At the MACE-MPA-0 (machine-learned potential) level, Ca2IrRhSi2 in P2_1/m shows a cell volume of 239.7 Å³ and a number of atoms in the cell of 12.

According to GGA-PBE, rock-salt ZrN in Fm-3m has a unit cell volume of 97.92 Å³ and a number of atoms in the cell of 8.